Calculated properties

r2SCAN predicts that La₂Ni₄PtGe₃ (space group P-4m2) has a resistivity–mean free path product along the worst axis of 39.8 ×10⁻¹⁶ Ω m². r2SCAN gives In(SeO₃)F (space group P-1) a m_h* at 2° from [111] of 1.2 m_0, a m_h* at 20° from [1−10] of 4.7 m_0 and a m_h* at 17° from [11−1] of 12 m_0. r2SCAN predicts that Ho₂NiB₁₀ (space group Pbam) has a mass per unit volume of 6.56 g cm⁻³, an energy above the convex hull of competing phases of -12 meV/atom and a density of states at the Fermi level of 0.15 per eV per atom. PBEsol gives PtZnPb₂O₆ (space group R3) (R3 order with 40% unlike pairs) an atomic volume of 13.6 Å³/atom. SevenNet-0 (machine-learned potential) predicts that Ti₂TaSi₂ (space group P4/mbm) has a lowest zone-centre optic mode frequency (negative when imaginary) of 66.58 1/cm. r2SCAN+U shifted to the HSE06 gap gives Ca2CrMoO6 (space group P21/c) a theoretical absorption onset energy minus bandgap of 0.34 eV, a threshold energy for direct absorption of 10 per micrometer of 1.97 eV, a direct optical absorption coefficient α at λ = 589 nm of 9.3 per μm and a photovoltaic efficiency limit of a 0.5 μm film from direct optical transitions of 21.1 %. r2SCAN shifted to the HSE06 gap gives Rb2LaGdO4 (space group P-3m1) a refractive index for 589 nm light polarised normal to the c axis of 1.92 and a real part of the refractive index for E ∥ c at 589 nm of 1.84. r2SCAN gives Y₂MgCu₃ (space group P-3m1) a Fermi-level density of states of 0.63 per eV per atom. r2SCAN gives the Sr₅Si₃/Si(110) contact a specific interfacial energy of 0.58 J/m^2. r2SCAN+rVV10 gives CdGa₄Sb₄S (space group R3m) a vibrational Helmholtz free energy at 50 K of 27 meV/atom, a vibrational Helmholtz free energy at 100 K of 22 meV/atom, a vibrational Helmholtz free energy at 298 K of -36 meV/atom, a vibrational Helmholtz free energy at 600 K of -184 meV/atom and a vibrational Helmholtz free energy at 1000 K of -440 meV/atom. r2SCAN gives Mg₂Zn (space group P-62m) a C11 of 105 GPa, a C12 of 25.4 GPa, a C13 of 32.0 GPa, a C33 of 71.5 GPa and a C44 of 30.9 GPa. r2SCAN gives Ag₃PtF₇ (space group Cm) a heat of formation of -1.38 eV atom⁻¹. r2SCAN+U predicts that Cr₂MoSiO₆ (space group P1) has a vibrational Helmholtz free energy at 50 K of 78 meV/atom, a vibrational Helmholtz free energy at 100 K of 78 meV/atom, a vibrational Helmholtz free energy at 200 K of 72 meV/atom, a vibrational Helmholtz free energy at 298 K of 61 meV/atom, a vibrational Helmholtz free energy at 600 K of -9 meV/atom and a vibrational Helmholtz free energy at 1000 K of -155 meV/atom. r2SCAN gives BaAgAuSn2 (space group I-4m2) an atomic volume of 26.8 Å³/atom. mBEEF gives Sr4SnSiO8 (space group F222) a Sr₂SiO₄–Sr₂SnO₄ mixing energy (Fddd endmembers as reference) of 23.41 meV/atom. r2SCAN gives Ca₂Rh₃AuSn₄ (space group P-4m2) a 450 nm reflectance of 45 %, a 550 nm reflectance of 55 %, a 633 nm reflectance of 58 % and a 650 nm reflectance of 60 %. r2SCAN+rVV10 gives amorphous Si₂₁.₂La₁₁Ca₄.₄O₆₃.₄ (remark: a learned potential made the glass) a k_min(300 K) in the Cahill-Pohl model of 0.90 W/(m·K), a κ_min (Cahill-Pohl, high-T limit) of 1.0 W/(m·K), a longitudinal elastic wave speed of 5.04 km s⁻¹ and a transverse sound speed c_T of 2.70 km s⁻¹. r2SCAN gives NbPd14Au (space group P4/mmm) a Fermi-level density of states of 0.85 per eV per atom. r2SCAN+SOC predicts that a (100) slab of Pd₈Au₂Te (space group C2/m) (13.7 Å film) (remark: doubtful: it includes the strain energy of another functional's geometry) has a surface formation energy of 1.63 J/m^2. HSE06 + spin-orbit coupling gives holes in Ca6Te5Se (space group C2/m) a S at carrier concentration 1e+18 cm⁻³ and T = 300 K of 451 μV/K, a S at carrier concentration 1e+19 cm⁻³ and T = 300 K of 257 μV/K, a S at carrier concentration 1e+20 cm⁻³ and T = 300 K of 95 μV/K and a S at carrier concentration 1e+21 cm⁻³ and T = 300 K of 24 μV/K. HSE06+BSE gives Ba₂CdWO₆ (space group I4/m) (at 4 GPa) a binding energy E_b of the lowest-energy direct exciton of 1.003 eV, an E_X (lowest bright state) of 4.217 eV and an index of refraction at 589 nm (excitons included) of 2.258. r2SCAN predicts that KNpN₂ (space group C2/m) has a m_e* of 5.00 m_0. r2SCAN+rVV10 gives a film of Cu₂CdSiTe₄(001) on Bi₂OS₂(001) a work per unit area to separate the interface into two free surfaces of 0.439 J/m^2, a shortest interatomic distance across the interface of 2.29 Å and an interface dipole potential of 0.445 eV. r2SCAN gives neutral vanadium on the lithium site (site 5 of 5) in beta-Li₃VF₆ (60-atom cell, from the pure elements) an energy of formation of 1.82 eV.